Q: What does r2SCAN, intrinsic part, bands filled at 300 K give for tetragonal TaW2 [P4/mmm]?
A: The collinear spin Hall conductivity from r2SCAN with spins parallel to the spin current is 17 ħ/e S/cm and the spin-Hall conductivity (SHC) at the r²SCAN level is -819 ħ/e S/cm.